First-principles data

r2SCAN+rVV10 gives UHf2Se6 (space group C2/m, monoclinic) a calculated band gap including spin-orbit coupling of 0.00 eV.
AMSET without the carriers' screening of phonons (r2SCAN's bands fitted to HSE06's, with spin-orbit coupling) predicts that Ag2MgGeS4 (space group I-42m, tetragonal) (temperature: 900, bands: hse06, carriers: holes, doping: 19) has a thermoelectric power from AMSET for 10¹⁹ holes/cm³ at 900 K of 568 μV/K, an AMSET-calculated p-type power factor maximized over carrier concentration at 900 K of 8.9 μW/(cm K²), a maximum p-type power factor along the best axis at 900 K from AMSET of 11.0 μW/(cm K²), an AMSET peak σS² along the most favorable axis divided by σS² along the least favorable axis at equal p-type doping and 900 K of 2.2 and a ZT_max (p-type, T = 900 K, κph assumed) of 0.59.
MACE-MPA-0 (machine-learned potential) gives Al5Ga3Ge4O20 (space group P1, triclinic) a Hill shear modulus of 66.51 GPa, an isotropic Young's modulus in the Voigt–Reuss–Hill (VRH) scheme of 168.4 GPa, a highest zone-center phonon frequency of the computed cell of 900.7 cm^-1, a ΔH_mix relative to Ga2GeO5 (Pnnm) and Al2GeO5 (Pnnm) of 2.081 meV per atom, a ν_VRH of 0.266 and a polycrystalline longitudinal elastic wave velocity vl of 7.153 km/s.
r²SCAN predicts that ScMg2Ga (space group P4/mmm, tetragonal) has a 11 component of the elastic stiffness tensor in Voigt notation of 83.1 GPa, a 12 component of the elastic stiffness tensor in Voigt notation of 71.1 GPa, a 13 component of the elastic stiffness tensor in Voigt notation of 30.1 GPa, a 33 component of the elastic stiffness tensor in Voigt notation of 109 GPa, a 44 component of the elastic stiffness tensor in Voigt notation of 56.0 GPa and a 66 component of the elastic stiffness tensor in Voigt notation of 64.1 GPa.
r²SCAN predicts that a random alloy of Sc0.75Hf0.25CoGe (space group Pnma) has a mean atomic volume of 15.3 Å³ per atom.
r²SCAN predicts that PtInSn (space group F-43m) has a magnetic moment of 0.00 Bohr magnetons per atom.
HSE06 gives the Al-Y pair (Al(Zr)–Y(Hf)) in ordered Hf0.5Zr0.5O2 (space group Pc, monoclinic) (ordered mixed crystal) (remark: the host may rearrange around Al_Zr–Y_Hf(+1); the host may rearrange around Al_Zr(+1); the host may rearrange around Y_Hf(+1)) a binding energy Eb (Fermi level at the host's own trapped hole's level, energy released on pairing) of 1.23 eV.
r²SCAN predicts that ScZn2Si2 (space group C2/m, monoclinic) has a 3d orbital population per Sc atom (occupied states) of 2.0, an occupied Sc 3d band centre relative to EF of -2.32 eV, a 3d orbital population per Zn atom (occupied states) of 9.9, an occupied Zn 3d band centre relative to EF of -7.99 eV, a 3p orbital population per Si atom (occupied states) of 3.6 and an occupied Si 3p band centre relative to EF of -3.60 eV.